Computed values

compound, symmetry, case, method, calculated E_g [eV]
triclinic C₁₄H₄₀N₆O₁₆, No. 2, -, r²SCAN+rVV10, 3.87
YIrAl2, Cmcm, -, HSE, 0.00
tetragonal Na₂LiSbS₄, No. 82, I-4 order with 33% unlike pairs, r²SCAN, 0.00
MgMoN2, P63/mmc, +1% uniaxial strain along [11-20], PBEsol0, 2.01